Calculations on the (11-20) surface of LaZnAsN in P63mc (8.0 Å film) with HSE06 yield a calculated VBM–CBM gap of 0.00 eV.